DFT results

compound & space group & method & remark & result \\
\hline
orthorhombic Ag$_{9}$Zn & No. 47 & PBEsol & - & unit cell volume (10 atoms) 163.8 Å³ \\
tetragonal GaN$_{4}$PZn$_{2}$ & No. 82 & HSE06 & - & volume of the conventional unit cell 169.9 Å³; number of formula units Z 2 \\
rhombohedral BTi$_{2}$ & No. 166 & HSE06 & - & cell volume V (hexagonal axes) 126.3 Å³; number of formula units Z 3 \\
rhombohedral OP$_{3}$S$_{3}$Sc$_{8}$ & No. 166 & r2SCAN & - & unit cell volume (hexagonal axes, Z = 3) 822.1 Å³ \\
hexagonal C$_{6}$Yb & No. 194 & r²SCAN+rVV10 & - & unit-cell volume (14 atoms) 142.0 Å³; volume per atom 10.14 Å³ \\
tetragonal Ti$_{4}$V & No. 87 & SevenNet-l3i5 (machine-learned potential) & - & volume of the conventional unit cell (Z = 2) 163.5 Å³ \\
trigonal Al$_{3}$C$_{4}$Si$_{2}$Ti$_{3}$ & No. 164 & PET-OMat-S (machine-learned potential) & - & volume of the conventional unit cell 145.0 Å³; number of formula units Z 1 \\
post-perovskite calcium tin oxide & - & LDA & - & cell volume V (Z = 4) 234.3 Å³ \\
MgGeF6 & P-31c & PBEsol & - & conventional cell volume 185.5 Å³; number of formula units Z 2 \\
cubic ordered Hf$_{0.75}$Zr$_{0.25}$CoNiIn & No. 215 & LDA & doubtful & volume of the conventional unit cell (16 atoms) 229.5 Å³ \\
tetragonal FeNiPt$_{6}$ & No. 123 & EAM (force field) & - & cell volume (Z = 1) 111.2 Å³ \\
ZrV2C & Cmcm & rev-vdW-DF2 & - & volume of the unit cell (Z = 4) 203.8 Å³ \\
CaMgNi3O8 & Cm & r2SCAN & - & unit cell volume (Z = 2) 270.2 Å³ \\
monoclinic N$_{12}$Sc$_{4}$VY$_{7}$ & No. 8 & r²SCANh & - & cell volume (Z = 2) 627.8 Å³ \\
rhombohedral Ge$_{2}$In$_{3}$Sb$_{3}$Sn & No. 146 & r2SCAN & - & volume of the conventional unit cell (hexagonal axes) 732.8 Å³; number of formula units Z 3 \\
tetragonal Ag$_{5}$CuNa$_{2}$O$_{8}$ & No. 115 & r2SCAN & - & unit-cell volume 194.9 Å³; number of atoms in the cell 16 \\